{"formula": "cesium copper americium bromide (Cs2CuAmBr6)", "sg": "Fm-3m", "xc": "r²SCAN+rVV10", "⟨q_Bader⟩(Cs) [e]": 0.86, "⟨q_Bader⟩(Cu) [e]": 0.72, "⟨q_Bader⟩(Am) [e]": 1.74, "⟨q_Bader⟩(Br) [e]": -0.70}
{"formula": "lanthanum iron oxide (La2Fe2O7)", "sg": "Fd-3m", "xc": "r²SCAN+U", "⟨q_Bader⟩(La) [e]": 2.15, "⟨q_Bader⟩(Fe) [e]": 1.98, "⟨q_Bader⟩(O) [e]": -1.18}
{"formula": "K2Li2PaTe4", "sg": "C2/m", "xc": "r²SCAN+rVV10", "⟨q_Bader⟩(K) [e]": 0.81, "⟨q_Bader⟩(Li) [e]": 0.87, "⟨q_Bader⟩(Pa) [e]": 1.92, "⟨q_Bader⟩(Te) [e]": -1.32}
{"formula": "C20H18CdN2O10", "sg": "P-1", "xc": "r²SCAN+rVV10", "⟨q_Bader⟩(N) [e]": -1.38, "⟨q_Bader⟩(H) [e]": 0.28, "⟨q_Bader⟩(Cd) [e]": 1.41, "⟨q_Bader⟩(C) [e]": 0.44, "⟨q_Bader⟩(O) [e]": -1.25}
{"formula": "Sc5Rh", "sg": "C2/m", "xc": "DFT-r2SCAN", "⟨q_Bader⟩(Sc) [e]": 0.58, "⟨q_Bader⟩(Rh) [e]": -2.89}
{"formula": "La-Sc compound La3Sc", "sg": "I4/mmm", "xc": "DFT-r2SCAN", "⟨q_Bader⟩(La) [e]": -0.03, "⟨q_Bader⟩(Sc) [e]": 0.09}
{"formula": "RbLaMgTe3", "sg": "Cmcm", "xc": "r²SCAN+rVV10", "⟨q_Bader⟩(Rb) [e]": 0.81, "⟨q_Bader⟩(La) [e]": 1.75, "⟨q_Bader⟩(Mg) [e]": 1.59, "⟨q_Bader⟩(Te) [e]": -1.38}
{"formula": "CaMgCuGe2", "sg": "I-4m2", "xc": "DFT-r2SCAN", "⟨q_Bader⟩(Ca) [e]": 1.41, "⟨q_Bader⟩(Mg) [e]": 1.56, "⟨q_Bader⟩(Cu) [e]": -0.32, "⟨q_Bader⟩(Ge) [e]": -1.32}
{"formula": "potassium barium uranium oxide (KBaUO4)", "sg": "I4mm", "xc": "r²SCAN+U", "⟨q_Bader⟩(K) [e]": 0.84, "⟨q_Bader⟩(Ba) [e]": 1.59, "⟨q_Bader⟩(U) [e]": 2.76, "⟨q_Bader⟩(O) [e]": -1.30}
{"formula": "cesium rubidium potassium hydride (Cs4RbK3H8)", "sg": "R-3m", "xc": "r²SCAN+rVV10", "⟨q_Bader⟩(Cs) [e]": 0.75, "⟨q_Bader⟩(Rb) [e]": 0.77, "⟨q_Bader⟩(K) [e]": 0.79, "⟨q_Bader⟩(H) [e]": -0.77}
{"formula": "calcium palladium silicide (CaPd4Si2)", "sg": "P42/mnm", "xc": "DFT-r2SCAN", "⟨q_Bader⟩(Ca) [e]": 1.42, "⟨q_Bader⟩(Pd) [e]": -0.58, "⟨q_Bader⟩(Si) [e]": 0.46}
{"formula": "lithium iridium germanide (LiIrGe)", "sg": "P4/nmm", "xc": "DFT-r2SCAN", "⟨q_Bader⟩(Li) [e]": 0.88, "⟨q_Bader⟩(Ir) [e]": -0.87, "⟨q_Bader⟩(Ge) [e]": -0.01}
{"formula": "titanium molybdenum tin carbide (Ti2Mo4Sn3C3)", "sg": "C2/c", "xc": "DFT-r2SCAN", "⟨q_Bader⟩(Ti) [e]": 1.50, "⟨q_Bader⟩(Mo) [e]": 0.84, "⟨q_Bader⟩(Sn) [e]": -0.47, "⟨q_Bader⟩(C) [e]": -1.66}
{"formula": "PtInBi", "sg": "F-43m", "xc": "DFT-r2SCAN", "⟨q_Bader⟩(Pt) [e]": -1.12, "⟨q_Bader⟩(In) [e]": 0.68, "⟨q_Bader⟩(Bi) [e]": 0.44}
{"formula": "Cr-Fe-Pd compound CrFePd14", "sg": "P4/mmm", "xc": "DFT-r2SCAN", "⟨q_Bader⟩(Cr) [e]": 1.06, "⟨q_Bader⟩(Fe) [e]": 0.88, "⟨q_Bader⟩(Pd) [e]": -0.14}
{"formula": "Ti4AsSe5", "sg": "C2/m", "xc": "DFT-r2SCAN", "⟨q_Bader⟩(Ti) [e]": 1.60, "⟨q_Bader⟩(As) [e]": -1.51, "⟨q_Bader⟩(Se) [e]": -0.98}
{"formula": "La5Zn2Si", "sg": "I4/mcm", "xc": "DFT-r2SCAN", "⟨q_Bader⟩(La) [e]": 0.92, "⟨q_Bader⟩(Zn) [e]": -1.33, "⟨q_Bader⟩(Si) [e]": -1.95}
{"formula": "Sr-Rh-Zn compound SrRh2Zn2", "sg": "I4/mmm", "xc": "DFT-r2SCAN", "⟨q_Bader⟩(Sr) [e]": 1.39, "⟨q_Bader⟩(Rh) [e]": -0.87, "⟨q_Bader⟩(Zn) [e]": 0.18}
{"formula": "Cs6Dy21S34Cl", "sg": "C2/m", "xc": "r²SCAN+rVV10", "⟨q_Bader⟩(Cs) [e]": 0.84, "⟨q_Bader⟩(Dy) [e]": 1.95, "⟨q_Bader⟩(S) [e]": -1.33, "⟨q_Bader⟩(Cl) [e]": -0.85}
{"formula": "Ba-Sr-In compound Ba5Sr2In5", "sg": "R-3m", "xc": "DFT-r2SCAN", "⟨q_Bader⟩(Ba) [e]": 1.06, "⟨q_Bader⟩(Sr) [e]": 1.19, "⟨q_Bader⟩(In) [e]": -1.53}
{"formula": "potassium calcium zinc fluoride (K4CaZn3F12)", "sg": "Im-3m", "xc": "DFT-r2SCAN", "⟨q_Bader⟩(K) [e]": 0.90, "⟨q_Bader⟩(Ca) [e]": 1.64, "⟨q_Bader⟩(Zn) [e]": 1.51, "⟨q_Bader⟩(F) [e]": -0.82}
{"formula": "In5Ga4Bi2", "sg": "C2/m", "xc": "DFT-r2SCAN", "⟨q_Bader⟩(In) [e]": 0.21, "⟨q_Bader⟩(Ga) [e]": -0.11, "⟨q_Bader⟩(Bi) [e]": -0.31}
{"formula": "Fe-Rh-Pd compound Fe4Rh5Pd2", "sg": "C2/m", "xc": "DFT-r2SCAN", "⟨q_Bader⟩(Fe) [e]": 0.69, "⟨q_Bader⟩(Rh) [e]": -0.40, "⟨q_Bader⟩(Pd) [e]": -0.38}
{"formula": "LiAmO2", "sg": "Pnma", "xc": "DFT-r2SCAN", "⟨q_Bader⟩(Li) [e]": 0.88, "⟨q_Bader⟩(Am) [e]": 1.99, "⟨q_Bader⟩(O) [e]": -1.44}